1. ordered LiGa0.5Al0.5Se2 (space group I-4, tetragonal), for T = 600 K: DFT (r2SCAN) κ_ph 4.4 W/m-K, lattice thermal conductivity κ_l in the absence of isotopic disorder 4.5 W/m-K, lattice thermal conductivity of a polycrystal with 100 nm grains 2.7 W/m-K, phonon thermal diffusivity 2.6 mm²/s, volumetric heat capacity at constant volume 1.73 MJ/(m³ K), C_v-weighted anharmonic phonon linewidth as % of frequency 3.3
2. BaTi2O5 (space group Pnma), at 300 K: DFT (r2SCAN) lattice thermal conductivity κ_L in the a direction 2.7 W/m-K, lattice contribution to the b-axis thermal conductivity 5.3 W/m-K, lattice thermal conductivity κ_l in the c direction 3.5 W/m-K [experiment: BaTi2O5 (C2): thermal conductivity 0.0302 W/(cm K) (328.3 K)]
3. Sr2BN2I (space group P21/m, monoclinic), for T = 600 K: DFT (r2SCAN) lattice thermal conductivity κ_L in the a direction 0.71 W/m-K, lattice thermal conductivity κ_l in the c direction 0.62 W/m-K
4. BaAu2SnSeS3 (space group P1, triclinic), for T = 300 K: r2SCAN+rVV10 lattice thermal conductivity κ_L in the a direction 0.89 W/m-K, lattice contribution to the b-axis thermal conductivity 0.89 W/m-K, lattice thermal conductivity κ_l in the c direction 0.84 W/m-K
5. Ni2Co(PO4)2 (space group P21), at 600 K: r2SCAN+U lattice thermal conductivity κ_L in the a direction 2.7 W/m-K, lattice contribution to the b-axis thermal conductivity 4.0 W/m-K, lattice thermal conductivity κ_l in the c direction 2.7 W/m-K
6. Li3GaSiO5 (space group Pna21), at 300 K: DFT (r2SCAN) lattice thermal conductivity κ_L in the a direction 11 W/m-K, lattice contribution to the b-axis thermal conductivity 8.3 W/m-K, lattice thermal conductivity κ_l in the c direction 15 W/m-K
7. MgZnSnSe4 (space group I-4, tetragonal), for T = 300 K: r2SCAN+rVV10 lattice thermal conductivity κ_L in the a direction 4.7 W/m-K, lattice contribution to the b-axis thermal conductivity 4.7 W/m-K, lattice thermal conductivity κ_l in the c direction 5.4 W/m-K
8. Ba2ZnGeO (space group P21/m, monoclinic), for T = 300 K: r2SCAN+rVV10 κ_ph 1.5 W/m-K, lattice thermal conductivity κ_l in the absence of isotopic disorder 1.5 W/m-K, lattice thermal conductivity of a polycrystal with 100 nm grains 1.1 W/m-K, phonon thermal diffusivity 0.98 mm²/s, volumetric heat capacity at constant volume 1.53 MJ/(m³ K), C_v-weighted anharmonic phonon linewidth as % of frequency 4.4
9. Ni5O8 (space group R-3m, rhombohedral), for T = 300 K: r2SCAN+U lattice thermal conductivity κ_L in the a direction 39 W/m-K, lattice contribution to the b-axis thermal conductivity 39 W/m-K, lattice thermal conductivity κ_l in the c direction 13 W/m-K
10. MgAl2TeS6 (space group C2/c, monoclinic), for T = 600 K: DFT (r2SCAN) lattice thermal conductivity κ_L in the a direction 1.5 W/m-K, lattice contribution to the b-axis thermal conductivity 1.4 W/m-K, lattice thermal conductivity κ_l in the c direction 1.8 W/m-K
11. Y2NBr2Cl (space group C2/m), at 300 K: r2SCAN+rVV10 κ_ph 3.8 W/m-K, lattice thermal conductivity κ_l in the absence of isotopic disorder 3.8 W/m-K, lattice thermal conductivity of a polycrystal with 100 nm grains 2.8 W/m-K, phonon thermal diffusivity 2.4 mm²/s, volumetric heat capacity at constant volume 1.57 MJ/(m³ K), C_v-weighted anharmonic phonon linewidth as % of frequency 1.5
12. Na6MnO4 (space group P63mc, hexagonal), for T = 300 K: r2SCAN+U lattice thermal conductivity κ_L in the a direction 1.9 W/m-K, lattice contribution to the b-axis thermal conductivity 1.9 W/m-K, lattice thermal conductivity κ_l in the c direction 2.1 W/m-K
13. Ba3NbAs3O (space group Pnma), at 300 K: r2SCAN+rVV10 lattice thermal conductivity κ_L in the a direction 2.8 W/m-K, lattice contribution to the b-axis thermal conductivity 2.2 W/m-K, lattice thermal conductivity κ_l in the c direction 1.4 W/m-K
14. As2Se2S (space group C2/m, monoclinic), for T = 300 K: r2SCAN+rVV10 lattice thermal conductivity κ_L in the a direction 0.62 W/m-K, lattice contribution to the b-axis thermal conductivity 2.7 W/m-K, lattice thermal conductivity κ_l in the c direction 0.80 W/m-K
15. Ca3MgMnO6 (space group R-3c, rhombohedral), for T = 600 K: r2SCAN+U κ_ph 3.8 W/m-K, lattice thermal conductivity κ_l in the absence of isotopic disorder 3.8 W/m-K, lattice thermal conductivity of a polycrystal with 100 nm grains 3.4 W/m-K, phonon thermal diffusivity 1.1 mm²/s, volumetric heat capacity at constant volume 3.37 MJ/(m³ K), C_v-weighted anharmonic phonon linewidth as % of frequency 4.1
16. Rb4CuSi2O7 (space group P-1, triclinic), for T = 300 K: DFT (r2SCAN) lattice contribution to the b-axis thermal conductivity 0.88 W/m-K